Simulation summary

## orthorhombic Hf3 K2 O8 [Cmcm]
HSE06 results
computed band gap: 3.39 eV